First-principles data

At the r2SCAN+rVV10 level, Y$_2$SnSb (Cmcm, no. 63) shows an average interband ε₂ between 800 and 2500 nm of 15. According to r2SCAN and r2SCAN+rVV10, YInSe3 (R3m) has an optical permittivity ε$_{opt}$ of 6.67, a lattice contribution to the static dielectric constant of 4.66, a real part of the refractive index of 2.58, a birefringence δ of 0.027, a normal-incidence reflectivity from ε$_∞$ of 0.195 and an electronic polarizability of 22.5 Å³ per formula unit. At the r²SCAN level, Mg$_4$Pd$_{15}$Bi (P4/mmm, no. 123) shows an imaginary dielectric function ε$_2$ (interband only) at 3 eV of 11 and an imaginary dielectric function ε$_2$ (interband only) at 5 eV of 4.9. At the r2SCAN+U level, a (110)-oriented perovskite KNiF$_3$ surface (Pm$\bar{3}$m, no. 221) (terminated by a half layer of F, with KNiF beneath, from the bulk band edges) shows a surface ionization energy of 8.21 eV. According to r²SCAN, CaPd2GaGe (P4/nmm) has an electronic DOS at the Fermi energy of 0.52 per eV per atom. According to HSE06, PbGa$_2$O$_4$ (Ama2, no. 40) has a computed minimum direct energy gap of 4.86 eV, a computed E$_{gap}$ with SO coupling of 4.56 eV, a density of 6.33 g/cm3 and a ΔE vs. competing phases of -18 meV per atom. According to r²SCAN, La$_3$Al$_4$Si$_2$ (C2/m, no. 12) has a L* of 74, an a* of 3, a CIELAB yellow-blue coordinate b* of 4 and a chroma C* of 5. According to r²SCAN, the 193Ir Mössbauer spectrum of Ag2IrF7 (C2/c) has an isomer shift (IS) at the Ir site relative to Ir metal of -1.22 mm/s.